Sr₂BiSbO₂S₃ (Cm, No. 8) by GGA-PBEsol -> energy of mixing from Sr2Sb2O2S3 and Sr2Bi2O2S3 in the C2/m structure -0.130 meV/atom